Computed values

cubic Hf3N4, nitrogen-site vacancy | r2SCAN with HSE06 band edges (remark: further charges may be stable) | 0–0 transition energy for electron capture starting from charge state +2: 1.06 eV | lattice relaxation energy for electron capture by the +2 charge state: 0.36 eV | mean phonon energy ħω for electron capture at q = +2: 50 meV | HR factor S, lower limit (e⁻ capture, charge state +2): 7.3 | classical activation energy for non-radiative electron capture by a centre of charge +2: 0.34 eV | emission maximum assuming radiative electron capture by a center of charge +2: 0.70 eV